Calculated properties

Compound  Symmetry  System  Theory  Result
LaRhAuSi<sub>2</sub> (lanthanum rhodium gold silicide)  I-4m2  -  DFT (r2SCAN)  asymmetry parameter η of the La EFG tensor 0.00; Rh-site V<sub>zz</sub> -1.76 ×10²¹ V/m²; asymmetry parameter η of the Rh EFG tensor 0.00
V<sub>4</sub>AuC<sub>2</sub>As  P-6m2  -  DFT (r2SCAN)  asymmetry parameter η of the C EFG tensor 0.00; As-site V<sub>zz</sub> -10.6 ×10²¹ V/m²; asymmetry parameter η of the As EFG tensor 0.00; abs(C<sub>Q</sub>) for As 80.0 MHz; highest-frequency As NQR line 40.0 MHz
intermetallic NbIr<sub>5</sub>Al<sub>4</sub>  P4/mmm  -  DFT (r2SCAN)  asymmetry parameter η of the Nb EFG tensor 0.00
intermetallic U<sub>2</sub>Ir<sub>2</sub>Sn  P4/mbm  119Sn Mössbauer parameters  DFT (r2SCAN)  asymmetry parameter η of the Sn EFG tensor 0.00
MnScIrO<sub>6</sub> (manganese scandium iridium oxide)  P-31c  -  r2SCAN+U  asymmetry parameter η of the Mn EFG tensor 0.00; Sc-site V<sub>zz</sub> 0.81 ×10²¹ V/m²; asymmetry parameter η of the Sc EFG tensor 0.00
intermetallic Hf<sub>6</sub>Os<sub>7</sub>Al<sub>16</sub>  Fm-3m  -  DFT (r2SCAN)  asymmetry parameter η of the Hf EFG tensor 0.00
Ba<sub>4</sub>CrTa<sub>3</sub>O<sub>12</sub> (barium chromium tantalum oxide)  Im-3m  -  r2SCAN+U  asymmetry parameter η of the Ta EFG tensor 0.00; abs(C<sub>Q</sub>) for Ta 424 MHz; highest-frequency Ta NQR line 90.9 MHz
intermetallic MgHfCoRh  P4mm  -  DFT (r2SCAN)  asymmetry parameter η of the Co EFG tensor 0.00; abs(C<sub>Q</sub>) for Co 12.8 MHz; highest-frequency Co NQR line 2.75 MHz; Rh-site V<sub>zz</sub> -4.32 ×10²¹ V/m²; asymmetry parameter η of the Rh EFG tensor 0.00